Simulation summary

Formula & Symmetry & Case & Theory & Remark & Result \\
\hline
monoclinic HfO2 & P21/c & Al on Hf's site next to Ba on Hf's site & PBE0 & - & pairing energy for (Al_Hf–Ba_Hf)^3- formed from Al_Hf^- + Ba_Hf^2- (energy cost of separating the pair) 0.59 eV \\
sapphire (alumina) & - & C-Zr pair (CO–ZrAl) & PBE0 & C_O–Zr_Al(-2) is lower with its parts further apart; C_O–Zr_Al(-2) has rearranged away from the named sites; the host may rearrange around C_O–Zr_Al(-2) & pairing energy for (C_O–Zr_Al)^2- formed from C_O^2- + Zr_Al^0 (energy cost of separating the pair) 0.77 eV \\
monoclinic zirconia & #14 & Si-vacancy pair (SiZr–VO) & HSE06 hybrid DFT & some electrons of Si_Zr(-2) may be the host's own & pairing energy for (Si_Zr–Vac_O)^2- formed from Si_Zr^2- + Vac_O^0 (energy cost of separating the pair) 0.76 eV \\
B4 zinc oxide & - & oxygen divacancy (VO–VO) & PBE0 & v_O–v_O(+4) may not be converged & pairing energy for (Vac_O–Vac_O)^4+ formed from Vac_O^2+ + Vac_O^2+ (energy cost of separating the pair) -1.51 eV \\
zinc-blende SiGe & F-43m & vacancy of Si next to interstitial F, an ordered alloy & r2SCAN meta-GGA & v_Si–F_i(+1) can rearrange into a lower defect; F_i(+1) can rearrange into a lower defect; F_i can rearrange into a lower defect & pairing energy for (Vac_Si–F_i)^+ formed from Vac_Si^0 + F_i^+ (energy cost of separating the pair) 1.62 eV \\
diamond cubic silicon & - & Al-Li pair (Al_Si–Li_i) & HSE06 hybrid DFT & - & pairing energy for EF at the VBM (energy cost of separating the pair) 0.55 eV; pairing energy for EF at midgap (energy cost of separating the pair) 0.55 eV; pairing energy for EF at the CBM (energy cost of separating the pair) 0.55 eV; pairing energy for neutral defects (energy cost of separating the pair) 1.69 eV \\
molybdenite (molybdenum disulfide) & #194 & Se-Ta pair (SeS–TaMo) & HSE06 hybrid DFT & - & pairing energy for (Se_S–Ta_Mo)^- formed from Se_S^0 + Ta_Mo^- (energy cost of separating the pair) -0.06 eV \\
beta-silicon nitride & - & C-Mg pair (CSi–MgSi) & HSE06 hybrid DFT & the host may rearrange around C_Si–Mg_Si(+1) & pairing energy for EF at the VBM (energy cost of separating the pair) 2.88 eV \\